First-principles data

Formula	Space group	System	Theory	Remark	Result
MgO	Fm-3m	Al on Mg's site next to B on Mg's site	hybrid DFT (HSE06)	Al_Mg–B_Mg can rearrange into a lower defect	double donor level (2+/1+) above E_v 5.43 eV; double donor level (2+/1+) below E_c 1.11 eV
BaNiO2	Cmcm	O vacancy	hybrid DFT (HSE06)	-	donor level (1+/0) above E_v 1.23 eV; donor level (1+/0) below E_c 1.45 eV; acceptor level (0/1−) above E_v 1.70 eV; acceptor level (0/1−) below E_c 0.98 eV
Ca3In2Si3O12	Ia-3d, cubic	lithium at the calcium position (Li_Ca)	DD-RSH-CAM	further charges may be stable	acceptor level (0/1−) above E_v 2.48 eV; acceptor level (0/1−) below E_c 5.05 eV
Tb3WO6(BO3)	P63, hexagonal	magnesium at the terbium position (Mg_Tb)	DD-RSH-CAM	4f levels left out	transition level (1+/1−) above E_v 2.20 eV; transition level (1+/1−) below E_c 3.99 eV
SrMg2Sb2	P-3m1	Al on Mg's site	DD-RSH-CAM	-	donor level (1+/0) above E_v 1.59 eV; donor level (1+/0) below E_c 0.02 eV
barium lutetium oxide BaLu2O4	Pnma, orthorhombic	lutetium-on-barium antisite (Lu_Ba)	hybrid DFT (HSE06)	further charges may be stable	donor level (1+/0) above E_v 4.60 eV; donor level (1+/0) below E_c 0.12 eV
β-zinc diphosphide	-	sulfur at the phosphorus position (S_P), 4e (0.38, 0.57, 0.72)	r2SCAN with HSE06 band edges	-	donor level (1+/0) above E_v 0.57 eV; donor level (1+/0) below E_c 0.88 eV; acceptor level (0/1−) above E_v 1.07 eV; acceptor level (0/1−) below E_c 0.38 eV
potassium thallium oxide KTlO2	R-3m, rhombohedral	nitrogen at the oxygen position (N_O)	r2SCAN with HSE06 band edges	-	triple donor level (3+/2+) above E_v 1.06 eV; triple donor level (3+/2+) below E_c 1.02 eV; acceptor level (0/1−) above E_v 1.52 eV; acceptor level (0/1−) below E_c 0.55 eV
Be2SnGeP4	I-4	O on P's site	hybrid DFT (HSE06)	-	donor level (1+/0) above E_v 0.50 eV; donor level (1+/0) below E_c 1.13 eV; acceptor level (0/1−) above E_v 0.76 eV; acceptor level (0/1−) below E_c 0.87 eV
alpha-aluminum oxide	-	tin at the aluminum position (Sn_Al)	hybrid DFT (HSE06)	-	transition level (1+/1−) above E_v 5.83 eV; transition level (1+/1−) below E_c 2.27 eV
Cu2CdSiTe2S2	Fmm2, orthorhombic	fluorine at the tellurium position (F_Te)	r2SCAN with HSE06 band edges	-	transition level (1+/1−) above E_v 0.95 eV; transition level (1+/1−) below E_c 0.22 eV
BaZnTe2O7	Ama2, orthorhombic	sulfur at the oxygen position (S_O), multiplicity 8, Wyckoff letter c, fractional position 0.01, 0.14, 0.69	r2SCAN with HSE06 band edges	further charges may be stable	transition level (2+/0) above E_v 1.41 eV; transition level (2+/0) below E_c 2.16 eV
Ag2CdGeTe2Se2	C2, monoclinic	indium at the cadmium position (In_Cd)	r2SCAN+rVV10 with HSE06 band edges	-	donor level (1+/0) above E_v 0.79 eV; donor level (1+/0) below E_c 0.01 eV
Sr2MgAs2	Cmc21	Al on Mg's site	r2SCAN+rVV10 with HSE06 band edges	-	donor level (1+/0) above E_v 1.82 eV; donor level (1+/0) below E_c 0.03 eV
amorphous Si2N2O	-	Pb on Si's site, mean over sites	DFT (r2SCAN)	the same calculation in HSE06 failed its lab check in oxides; a learned potential made the glass	donor level (1+/0) above E_v -0.20 eV; acceptor level (0/1−) above E_v 1.59 eV; double acceptor level (1−/2−) above E_v 1.41 eV; transition level (0/2−) above E_v 1.50 eV
calcium zirconium oxide Ca2Zr3O8	C2/m, monoclinic	zirconium vacancy (V_Zr), 2a site at (0, 0, 0)	r2SCAN with HSE06 band edges	-	transition level (3−/4−) above E_v 2.38 eV; transition level (3−/4−) below E_c 3.01 eV